Q: What does GGA-PBEsol give for Fr2CuAgTiTe4 (C222, no. 21)?
A: The cell volume (18 atoms) is 603.2 Å³.

Task: estimate the HSE result for Cu2CdSiSe2Te2 (C2, no. 5).
Answer: conventional cell volume (16 atoms) 405.6 Å³

Task: estimate the GGA-PBEsol result for Ba3SrAu2O (Immm, no. 71).
Answer: cell volume 429.4 Å³, number of atoms in the cell 14 and volume per atom 30.67 Å³

Task: estimate the CHGNet 0.3.0+D3(BJ) (machine-learned potential) result for Ba3Lu4O9 (R3, no. 146).
Answer: conventional cell volume (hexagonal axes, 48 atoms) 769.9 Å³

Task: estimate the r²SCAN result for TiTaBi (P4/nmm, no. 129).
Answer: cell volume V (6 atoms) 118.1 Å³ and volume per atom 19.68 Å³

Q: What does r2SCAN+rVV10 give for Cd(OH)Cl (cadmium hydroxychloride) (P6_3mc, no. 186)?
A: The unit cell volume is 117.8 Å³ and the number of atoms in the cell is 8.

Q: What does r2SCAN+rVV10 give for BeThO3 (P2_1, no. 4)?
A: The volume of the unit cell is 124.3 Å³ and the number of atoms in the cell is 10.

Task: estimate the r2SCAN+rVV10 result for Y3NiZn2 (P2/m, no. 10).
Answer: volume of the unit cell (Z = 1) 126.2 Å³

Q: What does r²SCAN give for CoO2 (cobalt dioxide) (Pa-3, no. 205)?
A: The volume of the conventional unit cell is 94.20 Å³, the number of formula units Z is 4 and the volume per atom is 7.850 Å³.

Task: estimate the WC result for Pb3SnSe3Te (Amm2).
Answer: cell volume 475.1 Å³, number of formula units Z 2 and volume per atom 29.70 Å³

Task: estimate the BEEF-vdW result for Rb2In2(Te4O10)(TeO3)2 (P-1, no. 2).
Answer: volume of the unit cell 484.9 Å³ and number of formula units Z 1

Task: estimate the r2SCAN+U result for Fr2KU2Si4O14 (Cmmm, no. 65).
Answer: unit-cell volume 766.4 Å³ and number of formula units Z 2

Task: estimate the PET-MAD-S 1.6 (machine-learned potential) result for CdHg4Te5 (I-4m2, no. 119).
Answer: conventional cell volume 709.8 Å³ and number of formula units Z 2

Q: What does GGA-PBE give for YF (yttrium monofluoride) (P-3m1, no. 164)?
A: The volume of the unit cell is 79.32 Å³, the number of formula units Z is 2 and the volume per atom is 19.83 Å³.

Task: estimate the r²SCAN result for ZrFeH (Pmma).
Answer: unit cell volume 70.29 Å³ and number of formula units Z 2

Q: What does GGA-PBEsol give for cubic perovskite lead metastannate?
A: The unit-cell volume (5 atoms) is 67.68 Å³.

Task: estimate the r²SCAN result for Ca(BH4)2 (calcium borohydride) (C2, no. 5).
Answer: unit cell volume 199.5 Å³ and number of atoms in the cell 22

Q: What does r²SCAN give for ordered Ba2Si0.5Ge0.5O2Se2 (Pm, no. 6)?
A: The volume of the unit cell (14 atoms) is 330.6 Å³.

Task: estimate the r2SCANh result for TlAgSe2 (P-31m, no. 162).
Answer: volume of the unit cell (24 atoms) 673.7 Å³

Task: estimate the r²SCAN result for half-Heusler LuNiBi.
Answer: unit cell volume 256.3 Å³ and number of atoms in the cell 12

Task: estimate the MS-PBEl result for NbRh4Al (F-43m, no. 216).
Answer: unit cell volume (Z = 4) 364.3 Å³ and volume per atom 15.18 Å³

Task: estimate the rev-vdW-DF2 result for InGa2P3 (Imm2, no. 44).
Answer: volume of the conventional unit cell 270.5 Å³, number of atoms in the cell 12 and volume per atom 22.54 Å³

Task: estimate the r2SCAN+U result for NiGeO2 (P1, no. 1).
Answer: unit cell volume 100.5 Å³, number of formula units Z 2 and volume per atom 12.56 Å³

Q: What does r²SCAN give for TaAu4 (I4/m, no. 87)?
A: The unit cell volume is 173.0 Å³, the number of atoms in the cell is 10 and the volume per atom is 17.30 Å³.